First-principles data

Calculations on monoclinic GaSbO3 (space group Pc) with r2SCAN, of the electrons alone yield an index of refraction of 2.068 and a n_max − n_min of 0.172. With DFT (r2SCAN), we obtain for orthorhombic RbU2O6 (space group Pmc21) a G-modulus of 36.4 GPa and a tensile modulus of 90.4 GPa. Calculations on SrHfTeO6 (space group P312) with hybrid DFT (HSE06) yield a theoretical min. direct gap of 4.84 eV and a D_calc of 6.11 g cm⁻³. Calculations on trigonal lead perrhenate (PbRe2O8) (space group P-3m1) with r2SCANh yield a magnetic moment per atom of 0.00 μB per atom.